At the PET-OMAD-S (machine-learned potential) level, ordered AlP0.6As0.4 (I-4m2) shows a lowest Γ-point phonon frequency excluding acoustic modes (imaginary reported as negative) of 73.30 cm-1, a direction-averaged CLTE at room temperature of 2.520 ×10⁻⁶ K⁻¹, a macroscopic Grüneisen parameter at room temperature of 0.352, a C_p at room temperature of 42.68 J/(mol K) and an entropy at 298.15 K of 50.14 J/(mol K).
At the r2SCAN meta-GGA level, InNiBi (F-43m) shows a lowest Γ-point phonon frequency excluding acoustic modes (imaginary reported as negative) of 114.5 cm-1, a direction-averaged CLTE at room temperature of 16.50 ×10⁻⁶ K⁻¹, a macroscopic Grüneisen parameter at room temperature of 2.154, a C_p at room temperature of 76.26 J/(mol K) and an entropy at 298.15 K of 131.85 J/(mol K).